DFT results

Compound & Space group & Case & Method & Remark & E$_{bind}$ (single Br interstitial) [eV] \\
\hline
MgCu$_{5}$ & R32 & Br interstitial & DFT-r2SCAN & sensitive to the k-mesh, for that concentration alone, with the framework broken & -2.46 \\